{"compound": "SnSe₂ (tin(IV) selenide)", "space_group": "Fd3̄m", "method": "r2SCAN+rVV10", "cell volume V [Å³]": 1283, "number of formula units Z": 16}
{"compound": "IrCuZnGa", "space_group": "I4̄m2", "method": "MACE-MPA-0 (machine-learned potential)", "unit cell volume (8 atoms) [Å³]": 109.7}
{"compound": "tetragonal cerium orthovanadate", "space_group": "I4₁/amd", "method": "HSE06+D3", "volume of the unit cell [Å³]": 346.3, "number of atoms in the cell": 24}
{"compound": "ZrTaCN", "space_group": "P4/mmm", "method": "PBE", "unit cell volume (Z = 1) [Å³]": 47.01, "volume per atom [Å³]": 11.75}